tetragonal Ba2FeO3Br [P4/nmm] / r2SCAN+U+rVV10 / electron DOS effective mass 18 m_e / conduction-band effective DOS at 300 K 1.9e+21 cm⁻³ / energy offset of the next same-spin conduction band 0.00 eV / hole effective mass mh* 1.3 m_e / hole density-of-states effective mass 3.9 m_e / NV (300 K) 2e+20 cm⁻³
orthorhombic K2InSn2Cl7 [Imm2] / r2SCAN+rVV10 / electron DOS effective mass 1.3 m_e / conduction-band effective DOS at 300 K 3.9e+19 cm⁻³ / ΔE to next CB 0.26 eV / hole effective mass mh* 0.55 m_e / hole density-of-states effective mass 1.3 m_e / NV (300 K) 3.9e+19 cm⁻³
orthorhombic KAuUSe3 [Cmcm] / r2SCAN+rVV10 / electron DOS effective mass 4.9 m_e / conduction-band effective DOS at 300 K 2.7e+20 cm⁻³ / energy offset of the next same-spin conduction band 0.04 eV / energy of the opposite-spin conduction band minimum above the CBM 0.93 eV / hole effective mass mh* 3.5 m_e / hole density-of-states effective mass 3.0 m_e
Cs2NaAsF6 [Fm-3m] / r²SCAN / electron DOS effective mass 9.4 m_e / conduction-band effective DOS at 300 K 7.2e+20 cm⁻³ / ΔE to next CB 0.00 eV / hole effective mass mh* 6.5 m_e / hole density-of-states effective mass 18 m_e / NV (300 K) 1.8e+21 cm⁻³
NaCeAgS3 [P21/m] / r²SCAN / electron DOS effective mass 35 m_e / conduction-band effective DOS at 300 K 5.3e+21 cm⁻³ / ΔE to next CB 0.00 eV / hole effective mass mh* 3.6 m_e / hole density-of-states effective mass 7.7 m_e / NV (300 K) 5.3e+20 cm⁻³
rhombohedral Na2Pb(BO3)2 [R-3] / r²SCAN / electron DOS effective mass 0.66 m_e / conduction-band effective DOS at 300 K 1.3e+19 cm⁻³ / ΔE to next CB 4.28 eV / hole effective mass mh* 4.8 m_e / hole density-of-states effective mass 12 m_e / NV (300 K) 1.1e+21 cm⁻³
tetragonal Zn2PtO4 [P4322] / r²SCAN / electron DOS effective mass 2.6 m_e / conduction-band effective DOS at 300 K 1.1e+20 cm⁻³ / ΔE to next CB 0.00 eV / hole effective mass mh* 5.3 m_e / hole density-of-states effective mass 6.9 m_e / NV (300 K) 4.5e+20 cm⁻³
C13H12O2 [P-1] / r2SCAN+rVV10 / electron DOS effective mass 3.7 m_e / conduction-band effective DOS at 300 K 1.8e+20 cm⁻³ / ΔE to next CB 0.35 eV / hole effective mass mh* 1.8 m_e / hole density-of-states effective mass 2.4 m_e / NV (300 K) 9.1e+19 cm⁻³
tetragonal Sr4Zr3O10 [I4/mmm] / r²SCAN / electron DOS effective mass 0.95 m_e / conduction-band effective DOS at 300 K 2.3e+19 cm⁻³ / ΔE to next CB 0.05 eV / hole effective mass mh* 2.4 m_e / hole density-of-states effective mass 3.4 m_e / NV (300 K) 1.6e+20 cm⁻³
triclinic C16H13CuIN2P [P-1] / r2SCAN+rVV10 / electron DOS effective mass 7.3 m_e / conduction-band effective DOS at 300 K 5e+20 cm⁻³ / ΔE to next CB 0.09 eV / hole density-of-states effective mass 16 m_e / NV (300 K) 1.6e+21 cm⁻³ / valence-band separation Ev1 − Ev2 0.02 eV
trigonal GaSiAsTe [P3m1] / r2SCAN+rVV10 / electron DOS effective mass 0.67 m_e / conduction-band effective DOS at 300 K 1.4e+19 cm⁻³ / ΔE to next CB 0.32 eV / hole effective mass mh* 0.27 m_e / hole density-of-states effective mass 0.42 m_e / NV (300 K) 6.8e+18 cm⁻³
monoclinic Ba2FeScO5 [P21/m] / r2SCAN+U / electron DOS effective mass 6.9 m_e / conduction-band effective DOS at 300 K 4.5e+20 cm⁻³ / energy offset of the next same-spin conduction band 0.00 eV / hole effective mass mh* 3.6 m_e / hole density-of-states effective mass 3.7 m_e / NV (300 K) 1.8e+20 cm⁻³
triclinic Sc2Te3 [P-1] / r2SCAN+rVV10 / electron DOS effective mass 2.1 m_e / conduction-band effective DOS at 300 K 7.8e+19 cm⁻³ / ΔE to next CB 0.03 eV / hole effective mass mh* 0.32 m_e / hole density-of-states effective mass 0.46 m_e / NV (300 K) 7.9e+18 cm⁻³
NaCa2Br5 [Cmcm] / r2SCAN+rVV10 / electron DOS effective mass 0.39 m_e / conduction-band effective DOS at 300 K 6e+18 cm⁻³ / ΔE to next CB 0.34 eV / hole effective mass mh* 1.4 m_e / hole density-of-states effective mass 3.7 m_e / NV (300 K) 1.8e+20 cm⁻³
tetragonal MnAl2Te4 [P-42m] / r2SCAN+rVV10 / electron DOS effective mass 0.66 m_e / conduction-band effective DOS at 300 K 1.4e+19 cm⁻³ / energy offset of the next same-spin conduction band 0.17 eV / hole effective mass mh* 0.64 m_e / hole density-of-states effective mass 1.9 m_e / NV (300 K) 6.4e+19 cm⁻³
RhPSe [Pbca] / r²SCAN / electron DOS effective mass 0.98 m_e / conduction-band effective DOS at 300 K 2.4e+19 cm⁻³ / ΔE to next CB 0.00 eV / hole effective mass mh* 0.52 m_e / hole density-of-states effective mass 1.3 m_e / NV (300 K) 3.6e+19 cm⁻³